Simulation summary

[r2SCAN] Cu2FeAlO4 [P-3m1], (11-20) surface, 7.0 Å film: highest spin moment of any atom = 3.999 Bohr magnetons
[PBEsol] Ti5VSn2O2 [No. 38], at 9 GPa: volume = 13.6 A^3/atom
[SG4] RbICl2 [R-3m]: volume = 33.7 A^3/atom
[HSE06] BaZrN2 [No. 129], vanadium dopant on a Zr site (remark: further charges may be stable): (0/1+) defect level above the top of the valence band = 1.21 eV, (0/1+) defect level below the bottom of the conduction band = 0.86 eV
[r2SCAN] Li3Ba2NbN4 [No. 15]: electron DOS mass m_de = 4.5 m₀, conduction band effective density of states N_c at 300 K = 2.4e+20 cm^-3, splitting between the lowest and second-lowest conduction bands = 0.00 eV, hole effective mass m_h* = 2.8 m₀, valence-band density-of-states effective mass = 6.8 m₀, valence band effective density of states N_v at 300 K = 4.4e+20 cm^-3
[r2SCAN] alpha-Zr5Si4, (201)-oriented surface: surface formation energy = 1.99 J/m2
[r2SCAN] CaAg4P2 [Cmmm], at 10 GPa: lowest zone-center optical phonon frequency (negative if imaginary) = 84.38 1/cm
[DD-RSH-CAM] Ta2Pd3Se8 [No. 55], interstitial H atom: (0/1+) defect level above the top of the valence band = 0.92 eV, (0/1+) defect level below the bottom of the conduction band = 0.33 eV, (1-/0) defect level above the top of the valence band = 1.01 eV, (1-/0) defect level below the bottom of the conduction band = 0.24 eV